Simulation summary

## CoCuGa2 in I-4m2
HSE results
volume of the conventional unit cell (Z = 2): 99.83 Å³

## In3Ga2PAs4 in Cm
r²SCAN results
unit cell volume (20 atoms): 510.6 Å³
volume per atom: 25.53 Å³

## YGa3Te4 in I422
PET-OMat-S (machine-learned potential) results
volume of the unit cell: 430.1 Å³
number of atoms in the cell: 16

## Zr2SnC MAX phase
r²SCAN results
unit cell volume: 144.6 Å³
number of formula units Z: 2

## Ge4TeSe3 in Pmn21
r²SCAN+rVV10 results
cell volume (16 atoms): 387.2 Å³

## SrCaS6 in P-4
CAM-B3LYP results
volume of the unit cell: 178.1 Å³
number of atoms in the cell: 8

## Cs2TlMnCl6 in P4/mmm
r²SCAN+rVV10 results
unit-cell volume: 293.8 Å³
number of formula units Z: 1

## Nb4B2SnTe in P-6m2
HSE results
volume of the unit cell (Z = 1): 130.9 Å³

## CsInP in C2/m
r²SCAN results
conventional cell volume: 378.2 Å³
number of atoms in the cell: 12

## Ca2RuGa3 in P6_3/mmc
r²SCAN results
cell volume: 229.9 Å³
number of formula units Z: 2
volume per atom: 19.16 Å³

## Ti2TaBi in P4/mmm
TPSS results
unit cell volume: 74.89 Å³
number of formula units Z: 1

## Zr4BN3 in Pm-3m
HSE results
unit cell volume: 99.53 Å³
number of atoms in the cell: 8

## Gd2SbO4Cl in I4/mmm
r²SCAN+rVV10 results
unit-cell volume (Z = 4): 521.9 Å³

## C11H12ClO4P in P-1
r²SCAN+rVV10 results
unit cell volume (Z = 2): 565.5 Å³
volume per atom: 9.750 Å³

## NaBaHfNbO6 in F-43m
GGA-PBEsol results
unit-cell volume (40 atoms): 532.6 Å³

## InP in P63/mmc
r²SCAN results
unit-cell volume (Z = 2): 84.37 Å³
volume per atom: 21.09 Å³